{"compound": "Zr4FeIr", "space_group": "I422, No. 97", "method": "r²SCAN", "unit cell volume (Z = 2) [Å³]": 237.8, "volume per atom [Å³]": 19.82}
{"compound": "Rb2CuRhCl6", "space_group": "Fm-3m, No. 225", "method": "HSEsol", "unit cell volume (40 atoms) [Å³]": 903.6, "volume per atom [Å³]": 22.59}